[r2SCAN+rVV10 and r2SCAN] LaAgMgTe3 [P21/m]: electron Frohlich coupling = 0.929, electron polaron binding = 20 meV, electron polaron mass = 0.49 m_e, hole Frohlich coupling = 1.02, hole polaron binding = 22 meV, hole polaron mass = 0.58 m_e
[r2SCAN meta-GGA] La2Rh2Ga [Cmce]: resistivity rise at 300 K = 0.34 % per K, resistivity at 77 K = 36 μΩ cm, resistivity of 8nm wire along best of three axes at 300 K = 150 μΩ cm, current weighted mean free path at 300 K = 1.3 nm, Drude lifetime at 300 K = 2.9 fs, electronic thermal conductivity by Wiedemann Franz at 300 K = 4.6 W/(m K)
[r2SCAN meta-GGA] AuAl2/ZnTe (110) interface: interface energy = 0.83 J/m²
[r2SCAN meta-GGA] Ta4Nb3Mo4 [C2/m]: electrons per atom (filled shells, Ta 5d) = 3.9, band centre from the Fermi level (filled shells, Ta 5d) = -1.97 eV, electrons per atom (filled shells, Nb 4d) = 4.2, band centre from the Fermi level (filled shells, Nb 4d) = -1.98 eV, electrons per atom (filled shells, Mo 4d) = 5.2, band centre from the Fermi level (filled shells, Mo 4d) = -2.06 eV
[r2SCAN meta-GGA] TbReB4 [Pbam]: resistivity times mean free path along worst axis = 43.1 ×10⁻¹⁶ Ω m²
[r2SCAN meta-GGA] karelianite (V2O3): lattice constant a = 4.962 Å, lattice constant c = 13.952 Å; vs lab value: a = 4.933, c = 13.94 Å (α-Al2O3 type)
[r2SCAN meta-GGA] ordered BeSe0.5S0.5(103) surface [I-42d], terminated by half a layer of Be over Se, from the bulk band edges: surface electron affinity = 3.22 eV
[r2SCAN meta-GGA] MnCr2Se4 [Fd-3m], neutral chromium-on-manganese antisite defect (CrMn), 28 atoms per supercell, pure elements as reference: defect formation energy = 0.83 eV